Computed values

## cesium nitrate (CsNO3) (Pmmn, no. 59), (100) in-plane biaxial strain of +2%, no out-of-plane cell relaxation
DFT (r2SCAN) results
mean nearest-neighbor separation: 1.652 Å
smallest first-neighbour distance of nitrogen: 1.255 Å
longest center-to-vertex distance in the N coordination polyhedron: 1.258 Å

## zircon-type scandium arsenate (I4_1/amd, no. 141), self-localized electron
DFT (r2SCAN) results
E_trap: 0.73 eV
energy level below the conduction band minimum: 2.80 eV
distortion energy E_dist: 2.07 eV
hopping energy barrier E_hop: 0.73 eV

## VCuGa2 (P4/mmm, no. 123), substitutional Pd on the Cu site, 1 out of 8
DFT (r2SCAN) results
ΔE_sub: -0.54 eV

## CsEuS2 (R-3m, no. 166), (10-14) slab, S-terminated, with CsEu beneath
r²SCAN+rVV10 results
electron work function: 4.33 eV